Calculated properties

formula, symmetry, method, result
Pt3Au7, C2/m, r²SCAN, interband ε_2 at 3 eV 11; interband ε_2 at 5 eV 5.3
Sr2IrSn2, C2/m, r²SCAN, interband ε_2 at 0.5 eV 49; interband ε_2 at 0.75 eV 25; interband ε_2 at 1 eV 14; interband ε_2 at 1.25 eV 15; interband ε_2 at 1.5 eV 12; interband ε_2 at 2 eV 13
Zr3Ni2RhAl3, P-62m, r²SCAN, interband ε_2 at 0.5 eV 57; interband ε_2 at 0.75 eV 27; interband ε_2 at 1 eV 22; interband ε_2 at 1.25 eV 22; interband ε_2 at 1.5 eV 24; interband ε_2 at 2 eV 27
SmTl, Pm-3m, r²SCAN, interband ε_2 at 0.5 eV 21; interband ε_2 at 0.75 eV 35; interband ε_2 at 1 eV 47; interband ε_2 at 1.25 eV 44; interband ε_2 at 1.5 eV 36; interband ε_2 at 2 eV 25
Sc3IrAg2, Cmmm, r²SCAN, interband ε_2 at 0.5 eV 85; interband ε_2 at 0.75 eV 32; interband ε_2 at 1 eV 16; interband ε_2 at 1.25 eV 14; interband ε_2 at 1.5 eV 12; interband ε_2 at 2 eV 8.6
IrTe2, C2/m, r²SCAN, interband ε_2 at 0.5 eV 17; interband ε_2 at 0.75 eV 18; interband ε_2 at 1 eV 13; interband ε_2 at 1.25 eV 17; interband ε_2 at 1.5 eV 15; interband ε_2 at 2 eV 17
Zr2AgGa2, C2/m, r²SCAN, interband ε_2 at 3 eV 12; interband ε_2 at 5 eV 10
Mg6Ir5Cu, Cmmm, r²SCAN, interband ε_2 at 3 eV 7.9; interband ε_2 at 5 eV 5.9
Mg7Pd2In2, Immm, r²SCAN, interband ε_2 at 0.5 eV 61; interband ε_2 at 0.75 eV 51; interband ε_2 at 1 eV 32; interband ε_2 at 1.25 eV 25; interband ε_2 at 1.5 eV 21; interband ε_2 at 2 eV 24
ScHfNi2, Amm2, r²SCAN, interband ε_2 at 0.5 eV 73; interband ε_2 at 0.75 eV 53; interband ε_2 at 1 eV 35; interband ε_2 at 1.25 eV 25; interband ε_2 at 1.5 eV 22; interband ε_2 at 2 eV 20
Cr3Fe, Cmmm, r²SCAN, interband ε_2 at 3 eV 24; interband ε_2 at 5 eV 12
Sc2MgO, R-3m, r²SCAN, interband ε_2 at 3 eV 8.4; interband ε_2 at 5 eV 5.6
La2Zn3Ge6, Cmcm, r²SCAN, interband ε_2 at 3 eV 24; interband ε_2 at 5 eV 9.3
Sc3GaAl2, P4/mmm, r²SCAN, interband ε_2 at 3 eV 16; interband ε_2 at 5 eV 6.4
Ir2VSi, P4/mmm, r²SCAN, interband ε_2 at 3 eV 20; interband ε_2 at 5 eV 11
Ta2NbSb, P42/mmc, r²SCAN, interband ε_2 at 3 eV 21; interband ε_2 at 5 eV 12
Ca6Au5As, Immm, r²SCAN, interband ε_2 at 0.5 eV 62; interband ε_2 at 0.75 eV 31; interband ε_2 at 1 eV 18; interband ε_2 at 1.25 eV 18; interband ε_2 at 1.5 eV 16; interband ε_2 at 2 eV 11
SrCuGe2, Cmcm, r²SCAN, interband ε_2 at 0.5 eV 44; interband ε_2 at 0.75 eV 26; interband ε_2 at 1 eV 19; interband ε_2 at 1.25 eV 15; interband ε_2 at 1.5 eV 12; interband ε_2 at 2 eV 10
Ni2NbGa, P63/mmc, r²SCAN, interband ε_2 at 0.5 eV 20; interband ε_2 at 0.75 eV 23; interband ε_2 at 1 eV 35; interband ε_2 at 1.25 eV 16; interband ε_2 at 1.5 eV 15; interband ε_2 at 2 eV 36
Sc4CuC2Bi, P-6m2, r²SCAN, interband ε_2 at 0.5 eV 36; interband ε_2 at 0.75 eV 25; interband ε_2 at 1 eV 18; interband ε_2 at 1.25 eV 18; interband ε_2 at 1.5 eV 9.7; interband ε_2 at 2 eV 15
MoCo2Ru, P4/mmm, r²SCAN, interband ε_2 at 0.5 eV 51; interband ε_2 at 0.75 eV 72; interband ε_2 at 1 eV 69; interband ε_2 at 1.25 eV 61; interband ε_2 at 1.5 eV 54; interband ε_2 at 2 eV 47
PrPd2Ge, Pnma, r²SCAN, interband ε_2 at 0.5 eV 46; interband ε_2 at 0.75 eV 35; interband ε_2 at 1 eV 32; interband ε_2 at 1.25 eV 27; interband ε_2 at 1.5 eV 26; interband ε_2 at 2 eV 22
BaZn3, Pmmn, r²SCAN, interband ε_2 at 0.5 eV 70; interband ε_2 at 0.75 eV 41; interband ε_2 at 1 eV 27; interband ε_2 at 1.25 eV 21; interband ε_2 at 1.5 eV 15; interband ε_2 at 2 eV 11
MoAl6, Cmcm, r²SCAN, interband ε_2 at 3 eV 31; interband ε_2 at 5 eV 11